Simulation summary

Crystal & Symmetry & Case & Theory & Remark & Result \\
\hline
vertical In2Se3-tet/WSeS heterostructure of monolayers & - & - & r2SCAN+rVV10 with HSE06 band edges & - & electron barrier from the lower sheet into the upper 0.0228 eV \\
BiNbO4 & P-1 & F on O's site, site 2i at 0.46 0.17 0.86 & r2SCAN with HSE06 band edges & further charges may be stable & emission width at 300 K (hole capture at charge 0) 0.57 eV \\
rutile (titanium(IV) oxide) & - & oxygen vacancy defect & DD-RSH-CAM & further charges may be stable & transition level above valence band (+2/+1) 3.28 eV \\
Hf (0001)/Hf-terminated SrHfO3 (101) (orthorhombic perovskite structure) & - & - & r2SCAN+rVV10 with HSE06 band edges & - & electron barrier 1.76 eV \\
CsRb2LuTe3 & C2/m & - & r2SCAN+rVV10 & - & quadrupole coupling size (Lu) 1145 MHz; highest NQR line (Lu) 245 MHz \\
Mg4ZrN4 & P-1 & - & Boltzmann equation in r2SCAN & - & share of the lattice thermal conductivity that is tunnelling between modes at 300 K by the Boltzmann equation in r2SCAN 7.94 %; ratio of the best direction's lattice thermal conductivity to the worst's at 300 K by the Boltzmann equation in r2SCAN 1.36; lattice thermal conductivity in its worst direction at 300 K by the Boltzmann equation in r2SCAN 5.93 W/(m K); mean width of the phonons, as a share of their frequency, at 300 K by the Boltzmann equation in r2SCAN 2.22 %; mean lattice thermal conductivity in r2SCAN at 300 K 6.8 W/(m K) \\
CuMgPtSb & F-43m & - & PBEsol & without LO-TO splitting & highest zone-center phonon 239 cm-1 \\
NiPdGaF6 & C2/c & at 600 K & r2SCAN+U & - & median speed (heat carriers along the best direction) 1.5 km/s; median lifetime (heat carriers along the best direction) 3.5 ps \\
Rh2GeSb & Pmc2_1 & - & r2SCAN & - & field gradient Vzz (Ge) 12.8 ×10²¹ V/m²; field gradient's asymmetry (Ge) 0.57; quadrupole coupling size (Ge) 60.5 MHz; highest NQR line (Ge) 9.81 MHz; field gradient Vzz (Sb) -10.8 ×10²¹ V/m²; field gradient's asymmetry (Sb) 0.77 \\
Au4Bi & Imma & - & r2SCAN & - & colour CIELAB (L*) 83; colour CIELAB (a*) 0.00; colour CIELAB (b*) 2; colour CIELAB (C*) 2 \\
MoMnNi2 & I4/mmm & - & r2SCAN & metallic, and in good metals electrons carry most of the heat & bulk over shear modulus 2.11; longitudinal sound speed 5.87 km/s; transverse sound speed 3.16 km/s; mean sound speed 3.53 km/s; Debye temperature 456 K; minimum lattice thermal conductivity 1.3 W/(m K) \\
Ba5Bi2O2(1 1 0) surface & C2/m & 10.3 Å film & r2SCAN+D3(BJ)-ATM & - & surface electron affinity 2.57 eV \\